formula, method, threshold displacement energy [eV], return barrier [eV], Ω_rel (pair) [Å^3]
−1%-strained InAs with one Mg atom knocked off its site, VASP (LDA), 5.38, 0.571, -19.9